Calculated properties

In₂CaGe₂ (P3̄m1) / PET-OMAD-S (machine-learned potential) / frequency of the lowest Γ-point optical mode (negative values denote imaginary frequencies) 74.87 1/cm
a-Ga–Ge–Sb–Se (6 at.% Ga, 25 at.% Ge, 14 at.% Sb and 55 at.% Se) / r2SCAN+rVV10 (remark: a learned potential made the glass) / mass density ρm 4.87 g/cm³
AuNiBa₆ (P3̄1c) / vdW-DF2 / V/N 50.7 Å³ per atom
PdCs₂TeO₆ (P3̄m1) / r²SCAN / in-plane (ab) hole effective mass 25 m0 / hole effective mass along [001] 3.7 m0
Mn₄SrO₈ (C2/m) / r2SCAN+U / specific heat cv at 298 K 0.545 J g⁻¹ K⁻¹
inverse trirutile Mn₂TeO₆ (P4₂/mnm) / r²SCAN / maximum atomic magnetic moment μ_max 3.32 μB / magnetization 0.00 T / energetic preference for ferromagnetism over the lowest-lying alternative ordering -39 meV per magnetic atom
Sn₄Zn₃CuSr₂ (P4̄m2) / r²SCAN / computed band gap with SOC 0.00 eV
Hf₅ScC₆ (C2/m) / r²SCAN / E_f -0.98 eV/atom
uranyl dichloride (UO₂Cl₂) (Pnma), chlorine-on-oxygen antisite, site 4c at 0.3 0.25 0.94 / r2SCAN with HSE06 band edges / unpaired-spin count for q = +1 0.00 / unpaired-spin count for q = 0 1 / unpaired-spin count for q = -1 0.00
LiMg3(PO4)(P2O7) (Pnma) / r²SCAN / mean atoms-in-molecules (AIM) basin volume for Li 3.2 Å3 / mean atoms-in-molecules (AIM) basin volume for Mg 4.7 Å3 / mean atoms-in-molecules (AIM) basin volume for P 2.7 Å3 / mean atoms-in-molecules (AIM) basin volume for O 15.7 Å3
AlZn₅ (Cmmm) / r²SCAN / unscreened Drude plasma energy 11.42 eV / unscreened plasma energy (minimum over polarisation directions) 11.09 eV / first (lowest) plasmon energy 12.84 eV / −Re(ε)/Im(ε) at a wavelength of 633 nm 6.9 / solar-weighted absorptance of an optically thick sample 9 % / fraction of daylight transmitted by a 10-nm-thick film 26 %
scandium sesquioxide (Sc₂O₃) (Pna2₁) / r²SCAN / average Bader charge of Sc 2.08 e / average Bader charge of O -1.39 e